Calculated properties

HSE06 with spin-orbit coupling run on Bi2O2Te (I4/mmm) finished: ΔkW of the Weyl points nearest EF (HSE06) = 0.00 Å⁻¹, base-10 logarithm of the electron carrier concentration per cubic centimeter at 300 K, calculated with the HSE06 hybrid functional = 18.5